DFT results

With r²SCAN+rVV10 with HSE06 band edges, we obtain for a Mo(110)/LiNbO<sub>3</sub>(11−20) stack an n-type Schottky barrier of 0.944 eV.